Computed values

[r2SCAN] Co3 Ga2 Mo1 (P4/mmm): Mo 4d partial density of states at the Fermi level per eV per Mo atom = 0.64, Co 3d partial density of states at the Fermi level per eV per Co atom = 0.49, Ga 4s partial density of states at the Fermi level per eV per Ga atom = 0.012, Ga 4p partial density of states at the Fermi level per eV per Ga atom = 0.096
[r²SCAN+rVV10] Eu1 Fr2 I6 Na1 (Fm-3m): Eu 5d partial density of states at the Fermi level per eV per Eu atom = 0.011, Eu 4f partial density of states at the Fermi level per eV per Eu atom = 1.52, I 5p partial density of states at the Fermi level per eV per I atom = 0.74
[r2SCAN] Ga1 Pd2 Pt1 (P4/mbm): Pd 4d partial density of states at the Fermi level per eV per Pd atom = 0.61, Pt 5d partial density of states at the Fermi level per eV per Pt atom = 0.73, Ga 4s partial density of states at the Fermi level per eV per Ga atom = 0.15, Ga 4p partial density of states at the Fermi level per eV per Ga atom = 0.13
[r2SCAN] Ca4 Rh3 (C2/c): Ca 3d partial density of states at the Fermi level per eV per Ca atom = 0.22, Rh 4d partial density of states at the Fermi level per eV per Rh atom = 0.91
[r2SCAN] Ba4RhSn (C2/c): Ba 5d partial density of states at the Fermi level per eV per Ba atom = 0.35, Rh 4d partial density of states at the Fermi level per eV per Rh atom = 0.17, Sn 5s partial density of states at the Fermi level per eV per Sn atom = 0.009, Sn 5p partial density of states at the Fermi level per eV per Sn atom = 0.22
[r2SCAN] At1 C2 Ca2 (C2/c): Ca 3d partial density of states at the Fermi level per eV per Ca atom = 0.79, C 2p partial density of states at the Fermi level per eV per C atom = 0.47, At 6p partial density of states at the Fermi level per eV per At atom = 0.040
[r2SCAN] In1 Pd1 Pt1 (P21/m): Pd 4d partial density of states at the Fermi level per eV per Pd atom = 0.31, Pt 5d partial density of states at the Fermi level per eV per Pt atom = 0.37, In 5s partial density of states at the Fermi level per eV per In atom = 0.069, In 5p partial density of states at the Fermi level per eV per In atom = 0.30
[r2SCAN] Ge1 Pd7 (Fm-3m): Pd 4d partial density of states at the Fermi level per eV per Pd atom = 1.26, Ge 4s partial density of states at the Fermi level per eV per Ge atom = 0.15, Ge 4p partial density of states at the Fermi level per eV per Ge atom = 0.13
[r2SCAN] Nb3Mn8Fe (P3m1): Nb 4d partial density of states at the Fermi level per eV per Nb atom = 0.70, Mn 3d partial density of states at the Fermi level per eV per Mn atom = 0.51, Fe 3d partial density of states at the Fermi level per eV per Fe atom = 0.59
[r2SCAN] ScZrIn (P63/mmc): Sc 3d partial density of states at the Fermi level per eV per Sc atom = 0.39, Zr 4d partial density of states at the Fermi level per eV per Zr atom = 0.57, In 5s partial density of states at the Fermi level per eV per In atom = 0.005, In 5p partial density of states at the Fermi level per eV per In atom = 0.17
[r2SCAN] MgRh2P (Pnma): Rh 4d partial density of states at the Fermi level per eV per Rh atom = 0.43, P 3p partial density of states at the Fermi level per eV per P atom = 0.23
[r2SCAN] C1 Ge1 Mn2 Sc1 (Cmcm): Sc 3d partial density of states at the Fermi level per eV per Sc atom = 0.23, Mn 3d partial density of states at the Fermi level per eV per Mn atom = 0.54, Ge 4s partial density of states at the Fermi level per eV per Ge atom = 0.018, Ge 4p partial density of states at the Fermi level per eV per Ge atom = 0.17, C 2p partial density of states at the Fermi level per eV per C atom = 0.18
[r2SCAN] Hf4 Pd1 Zn3 (P4/mmm): Hf 5d partial density of states at the Fermi level per eV per Hf atom = 0.75, Pd 4d partial density of states at the Fermi level per eV per Pd atom = 0.38, Zn 3d partial density of states at the Fermi level per eV per Zn atom = 0.010
[r2SCAN] Sc4Cu2AgAl (R-3m): Sc 3d partial density of states at the Fermi level per eV per Sc atom = 0.89, Cu 3d partial density of states at the Fermi level per eV per Cu atom = 0.14, Ag 4d partial density of states at the Fermi level per eV per Ag atom = 0.048, Al 3p partial density of states at the Fermi level per eV per Al atom = 0.33
[r2SCAN] Ga1 Ge1 La1 Rh2 (I4mm): Ge 4p partial density of states at the Fermi level per eV per Ge atom = 0.32
[r2SCAN] Mg1 Pt1 Ru1 Sc1 (F-43m): Sc 3d partial density of states at the Fermi level per eV per Sc atom = 0.40, Ru 4d partial density of states at the Fermi level per eV per Ru atom = 0.71, Pt 5d partial density of states at the Fermi level per eV per Pt atom = 0.16
[r2SCAN] Ag1 Cu4 Sc5 (P4/mmm): Sc 3d partial density of states at the Fermi level per eV per Sc atom = 0.80, Cu 3d partial density of states at the Fermi level per eV per Cu atom = 0.11, Ag 4d partial density of states at the Fermi level per eV per Ag atom = 0.055
[r2SCAN] In1 La3 Mg2 Pd3 (Amm2): La 5d partial density of states at the Fermi level per eV per La atom = 0.95, La 4f partial density of states at the Fermi level per eV per La atom = 0.12, Pd 4d partial density of states at the Fermi level per eV per Pd atom = 0.14, In 5s partial density of states at the Fermi level per eV per In atom = 0.050, In 5p partial density of states at the Fermi level per eV per In atom = 0.93
[r2SCAN] Sb2 Zn1 Zr1 (Amm2): Zr 4d partial density of states at the Fermi level per eV per Zr atom = 0.80, Zn 3d partial density of states at the Fermi level per eV per Zn atom = 0.018, Sb 5s partial density of states at the Fermi level per eV per Sb atom = 0.028, Sb 5p partial density of states at the Fermi level per eV per Sb atom = 0.51
[r2SCAN] Co1 Ga1 Ge1 Ru1 (F-43m): Co 3d partial density of states at the Fermi level per eV per Co atom = 0.36, Ru 4d partial density of states at the Fermi level per eV per Ru atom = 0.44, Ga 4s partial density of states at the Fermi level per eV per Ga atom = 0.051, Ga 4p partial density of states at the Fermi level per eV per Ga atom = 0.093, Ge 4s partial density of states at the Fermi level per eV per Ge atom = 0.067, Ge 4p partial density of states at the Fermi level per eV per Ge atom = 0.10
[r2SCAN] Ag2 S1 Sr6 (P21/c): Sr 4d partial density of states at the Fermi level per eV per Sr atom = 0.75, Ag 4d partial density of states at the Fermi level per eV per Ag atom = 0.023, S 3p partial density of states at the Fermi level per eV per S atom = 0.075
[r2SCAN] Ga4 Pd1 Rh1 Y2 (Amm2): Y 4d partial density of states at the Fermi level per eV per Y atom = 0.74, Rh 4d partial density of states at the Fermi level per eV per Rh atom = 0.52, Pd 4d partial density of states at the Fermi level per eV per Pd atom = 0.19, Ga 4s partial density of states at the Fermi level per eV per Ga atom = 0.040, Ga 4p partial density of states at the Fermi level per eV per Ga atom = 0.38
[r2SCAN] Au1 Ga3 Ge2 La3 (P-62m): La 5d partial density of states at the Fermi level per eV per La atom = 0.64, La 4f partial density of states at the Fermi level per eV per La atom = 0.086, Au 5d partial density of states at the Fermi level per eV per Au atom = 0.21, Ga 4s partial density of states at the Fermi level per eV per Ga atom = 0.095, Ga 4p partial density of states at the Fermi level per eV per Ga atom = 0.30, Ge 4s partial density of states at the Fermi level per eV per Ge atom = 0.035
[r2SCAN] MoIr3Al2 (P4/mmm): Mo 4d partial density of states at the Fermi level per eV per Mo atom = 0.46, Ir 5d partial density of states at the Fermi level per eV per Ir atom = 0.15, Al 3p partial density of states at the Fermi level per eV per Al atom = 0.050
[r2SCAN] Pd2 Si1 Yb1 (Pnma): Yb 5d partial density of states at the Fermi level per eV per Yb atom = 0.40, Yb 4f partial density of states at the Fermi level per eV per Yb atom = 4.14, Pd 4d partial density of states at the Fermi level per eV per Pd atom = 0.20, Si 3p partial density of states at the Fermi level per eV per Si atom = 0.40
[r2SCAN] Al1 Cu1 (P4/mmm): Cu 3d partial density of states at the Fermi level per eV per Cu atom = 0.076, Al 3p partial density of states at the Fermi level per eV per Al atom = 0.14
[r2SCAN] Ru2 V5 (C2/m): V 3d partial density of states at the Fermi level per eV per V atom = 0.64, Ru 4d partial density of states at the Fermi level per eV per Ru atom = 0.27
[r²SCAN+rVV10] Cu1 La2 Sb4 (P-4m2): La 5d partial density of states at the Fermi level per eV per La atom = 0.24, La 4f partial density of states at the Fermi level per eV per La atom = 0.082, Cu 3d partial density of states at the Fermi level per eV per Cu atom = 0.13, Sb 5s partial density of states at the Fermi level per eV per Sb atom = 0.024, Sb 5p partial density of states at the Fermi level per eV per Sb atom = 0.37
[r2SCAN] Ni6AsP (Amm2): Ni 3d partial density of states at the Fermi level per eV per Ni atom = 0.74, As 4s partial density of states at the Fermi level per eV per As atom = 0.063, As 4p partial density of states at the Fermi level per eV per As atom = 0.39, P 3p partial density of states at the Fermi level per eV per P atom = 0.33
[r2SCAN] VMoGaC (P-6m2): V 3d partial density of states at the Fermi level per eV per V atom = 0.85, Mo 4d partial density of states at the Fermi level per eV per Mo atom = 0.71, Ga 4s partial density of states at the Fermi level per eV per Ga atom = 0.046, Ga 4p partial density of states at the Fermi level per eV per Ga atom = 0.11, C 2p partial density of states at the Fermi level per eV per C atom = 0.066
[r2SCAN] BaCaAu2Zn2 (P-3m1): Ba 5d partial density of states at the Fermi level per eV per Ba atom = 0.90, Ca 3d partial density of states at the Fermi level per eV per Ca atom = 0.55, Au 5d partial density of states at the Fermi level per eV per Au atom = 0.042, Zn 3d partial density of states at the Fermi level per eV per Zn atom = 0.004
[r2SCAN] Sr4SnBi (P4/mmm): Sr 4d partial density of states at the Fermi level per eV per Sr atom = 0.52, Sn 5s partial density of states at the Fermi level per eV per Sn atom = 0.035, Sn 5p partial density of states at the Fermi level per eV per Sn atom = 0.067, Bi 6s partial density of states at the Fermi level per eV per Bi atom = 0.025, Bi 6p partial density of states at the Fermi level per eV per Bi atom = 0.026